First-principles data

Compound & Symmetry & Method & Result \\
\hline
Nb3Rh & Fm-3m & rSCAN & volume of the conventional unit cell (16 atoms) 266.8 Å³; volume per atom 16.67 Å³ \\
MgZn3Se4 & P-43m & PET-OMat-S (machine-learned potential) & cell volume 195.6 Å³; number of atoms in the cell 8 \\
Mg6Ni3Zn2InSb3Te6 & P3m1 & DFT-r2SCAN & volume of the conventional unit cell (21 atoms) 481.3 Å³ \\
tetragonal Ca2SnPBr3 & P4/mmm & DFT-r2SCAN & unit cell volume 207.1 Å³; number of formula units Z 1 \\
monoclinic niobium oxyphosphate & C2/c & DFT-PBEsol & unit-cell volume (Z = 4) 362.1 Å³ \\
triclinic Ag2VO2F & P-1 & PBE+U & unit-cell volume 167.6 Å³; number of formula units Z 2 \\
Ca2AlGaO5 & Cm & DFT-PBEsol & unit-cell volume 422.1 Å³; number of formula units Z 4 \\
cubic Sc4Si3 & I-43d & DFT-r2SCAN & unit cell volume (Z = 4) 548.8 Å³ \\
orthorhombic Ta2PtPd & Cmmm & DFT (LDA) & unit-cell volume (8 atoms) 124.5 Å³ \\
Ti4GaC2P & P-6m2 & OFR2 & cell volume V 104.0 Å³; number of formula units Z 1; volume per atom 13.00 Å³ \\
Sr2PbNbO6 & P4/mmm & rSCAN & unit cell volume 149.2 Å³; number of atoms in the cell 10 \\
tetragonal Ca4AuCu & I422 & PET-MAD-S 1.6 (machine-learned potential) & cell volume 346.4 Å³; number of atoms in the cell 12 \\